r²SCAN+rVV10 predicts that P42/mnm MoO2(100) on I4/mmm Ba2ZrO4(110) has a minimum atom–atom distance between film and substrate of 1.87 Å and an interface dipole of 2.65 eV.
r²SCAN+rVV10 predicts that Au(100) [Fm-3m] grown on SnF4(001) [I4/mmm], coincidence cell 2 has a minimum atom–atom distance between film and substrate of 2.59 Å and an interface dipole of -1.75 eV.